Computed values

tetragonal scheelite BiO₄V (space group I4₁/a), interstitial vanadium by r2SCAN with HSE06 band edges → (+5/+4) CTL above the VBM 1.52 eV, (+5/+4) CTL below the CBM 1.77 eV, (+4/+3) CTL above the VBM 1.71 eV, (+4/+3) CTL below the CBM 1.58 eV, (+3/+2) CTL above the VBM 1.97 eV, (+3/+2) CTL below the CBM 1.32 eV
M'-LuTaO4 (space group P2/c), Ta on Lu's site by HSE06 → (+2/+1) CTL above the VBM 4.03 eV, (+2/+1) CTL below the CBM 1.72 eV, (+1/0) CTL above the VBM 4.94 eV, (+1/0) CTL below the CBM 0.81 eV, (0/−1) CTL above the VBM 4.98 eV, (0/−1) CTL below the CBM 0.77 eV
orthorhombic CaP₂SrZn (space group Cmc2₁), carbon incorporated on the phosphorus sublattice (C_{P}), Wyckoff site 4a, x = 0, y = 0.17, z = 0.73 by DD-RSH-CAM (remark: further charges may be stable) → (0/−1) CTL above the VBM 0.31 eV, (0/−1) CTL below the CBM 0.91 eV
trigonal CaO₃Sr₂ (space group P3̄m1), oxygen vacancy (V_{O}), Wyckoff 2d, x = 1/3, y = 2/3, z = 0.85 by HSE06 (remark: further charges may be stable) → (+2/+1) CTL above the VBM 2.25 eV, (+2/+1) CTL below the CBM 2.62 eV, (+1/0) CTL above the VBM 3.85 eV, (+1/0) CTL below the CBM 1.02 eV
tetragonal AlCuSe₄Sn (space group I4̄), hydrogen interstitial (Hᵢ) by HSE06 (remark: further charges may be stable) → (+1/−1) CTL above the VBM 1.29 eV, (+1/−1) CTL below the CBM 0.29 eV
tetragonal LaO₄V (space group I4₁/amd), silicon incorporated on the vanadium sublattice (Si_{V}) by r2SCAN with HSE06 band edges (remark: further charges may be stable) → (0/−1) CTL above the VBM 1.59 eV, (0/−1) CTL below the CBM 2.99 eV
Si2ON2 (space group Cmc21), N vacancy by HSE06 (remark: further charges may be stable) → (+1/0) CTL above the VBM 2.95 eV, (+1/0) CTL below the CBM 3.63 eV, (0/−1) CTL above the VBM 3.60 eV, (0/−1) CTL below the CBM 2.98 eV, (−1/−2) CTL above the VBM 6.13 eV, (−1/−2) CTL below the CBM 0.46 eV
stibioclaudetite (AsO₃Sb), hydrogen interstitial (Hᵢ) by DD-RSH-CAM → (+1/0) CTL above the VBM 3.79 eV, (+1/0) CTL below the CBM 1.59 eV, (0/−1) CTL above the VBM 3.85 eV, (0/−1) CTL below the CBM 1.54 eV
Ca2TiO4 (space group Pnma), N on O's site, site 4c at 0.05 0.25 0.72 by r2SCAN with HSE06 band edges (remark: further charges may be stable) → (0/−1) CTL above the VBM 2.62 eV, (0/−1) CTL below the CBM 3.21 eV
Na2MgSi5O12 (space group P2/c), Mg on Si's site, site 2f at 0.5 0.85 0.25 by HSE06 (remark: further charges may be stable) → (−1/−2) CTL above the VBM 1.56 eV, (−1/−2) CTL below the CBM 5.44 eV
monoclinic O₆Sr₂WZn (space group P2₁/c), lithium incorporated on the strontium sublattice (Li_{Sr}) by DD-RSH-CAM (remark: The perfect crystal gains by a distortion that a defect or a carrier set off in another calculation, so it is probably unstable at 0 K, and these numbers are for the undistorted form) → (+1/−1) CTL above the VBM 1.91 eV, (+1/−1) CTL below the CBM 3.93 eV
orthorhombic AlGaO₄Zn (space group Imma), aluminum vacancy (V_{Al}) by r2SCAN with HSE06 band edges → (−2/−3) CTL above the VBM 2.81 eV, (−2/−3) CTL below the CBM 2.29 eV